{"formula": "Ti₇TaN₈", "sg": "Fm-3m", "xc": "DFT (r2SCAN)", "remark": "without LO-TO splitting", "highest Γ-point phonon frequency [cm-1]": 619}